Crystal & Symmetry & Method & Result \\
\hline
YMgCrS4 & Imma & r2SCAN & V$_{zz}$(Y) 3.95 ×10²¹ V/m²; η$_Q$(Y) 0.36; V$_{zz}$(Mg) 0.171 ×10²¹ V/m²; η$_Q$(Mg) 0.20; Mg quadrupolar coupling constant C$_Q$ (absolute value) 0.825 MHz; maximum magnesium nuclear quadrupole resonance (NQR) frequency 0.245 MHz \\
KZnSb & P6$_3$/mmc, No. 194 & r2SCAN+rVV10 & V$_{zz}$(K) -0.63 ×10²¹ V/m²; η$_Q$(K) 0.00; K quadrupolar coupling constant C$_Q$ (absolute value) 0.914 MHz; maximum potassium nuclear quadrupole resonance (NQR) frequency 0.457 MHz; V$_{zz}$(Zn) 11.2 ×10²¹ V/m²; η$_Q$(Zn) 0.00 \\